Calculated properties

Mg₃Zn₃In₂N₂S₆ (space group Pca2₁) by derived from HSE06 and from an estimate of the branch point (r2SCAN) -> shifted CNL position E_CNL − EC 0.33 eV